Calculated properties

r2SCAN gives samarium metaphosphate (SmP3O9) [#20] (remark: 4f levels left out) an energy above hull (E_hull) of 0.0 meV atom⁻¹ and a crystal density of 3.76 g cm⁻³. r2SCAN gives scheelite-type sodium gadolinium tungstate [#82] an energy above hull (E_hull) of 0.0 meV atom⁻¹, an E_coh of 6.37 eV/atom, a crystal density of 7.25 g cm⁻³ and an E_form (SOC) of -2.716 eV/atom. r2SCAN predicts that Li2MnHfS4 [#10] has an energy above hull (E_hull) of 33 meV atom⁻¹, an E_coh of 4.62 eV/atom, a crystal density of 4.40 g cm⁻³ and an E_form (SOC) of -1.550 eV/atom. r2SCAN predicts that K2Zn2Mo3O12 [#14] has an energy above hull (E_hull) of 0.0 meV atom⁻¹, an E_coh of 5.04 eV/atom and a crystal density of 3.75 g cm⁻³. r2SCAN+rVV10 predicts that PaSnCl6 [#148] has an energy above hull (E_hull) of 40 meV atom⁻¹, an E_coh of 4.13 eV/atom, a crystal density of 3.94 g cm⁻³ and an E_form (SOC) of -1.845 eV/atom. r2SCAN+rVV10 gives RbPb3Br7 [#12] an energy above hull (E_hull) of 50 meV atom⁻¹, an E_coh of 3.07 eV/atom, a crystal density of 5.68 g cm⁻³ and an E_form (SOC) of -1.122 eV/atom. r2SCAN+U predicts that K4NaPu3O12 [C2/m] has an energy above hull (E_hull) of 0.0 meV atom⁻¹ and a crystal density of 5.90 g cm⁻³. r2SCAN gives LiBiB2O5 [#15] an energy above hull (E_hull) of 53 meV atom⁻¹, an E_coh of 5.57 eV/atom, a crystal density of 4.91 g cm⁻³ and an E_form (SOC) of -2.135 eV/atom. r2SCAN gives K6RhF12 [#2] an energy above hull (E_hull) of 37 meV atom⁻¹, an E_coh of 3.50 eV/atom and a crystal density of 2.67 g cm⁻³. r2SCAN+rVV10 predicts that Pb5Cu2Cl12 [#12] has an energy above hull (E_hull) of 74 meV atom⁻¹, an E_coh of 3.30 eV/atom, a crystal density of 5.12 g cm⁻³ and an E_form (SOC) of -1.134 eV/atom. r2SCAN gives BiMg2InO6 [#146] an energy above hull (E_hull) of 0.0 meV atom⁻¹, an E_coh of 4.51 eV/atom, a crystal density of 6.61 g cm⁻³ and an E_form (SOC) of -1.947 eV/atom. r2SCAN predicts that TlZnGaO4 [R3m] has an energy above hull (E_hull) of 41 meV atom⁻¹, an E_coh of 4.02 eV/atom, a crystal density of 7.83 g cm⁻³ and an E_form (SOC) of -1.464 eV/atom. r2SCAN gives Rb3Al2H9 [#194] an energy above hull (E_hull) of 0.0 meV atom⁻¹, an E_coh of 2.49 eV/atom and a crystal density of 2.41 g cm⁻³. r2SCAN+rVV10 gives Sr2In3PaSe6 [#12] an energy above hull (E_hull) of 72 meV atom⁻¹, an E_coh of 4.27 eV/atom, a crystal density of 5.57 g cm⁻³ and an E_form (SOC) of -1.361 eV/atom. r2SCAN gives K5BaH7 [#63] an energy above hull (E_hull) of 34 meV atom⁻¹, an E_coh of 2.08 eV/atom and a crystal density of 1.95 g cm⁻³. r2SCAN+U gives LiPbWF8 [#82] an energy above hull (E_hull) of 21 meV atom⁻¹ and a crystal density of 6.14 g cm⁻³.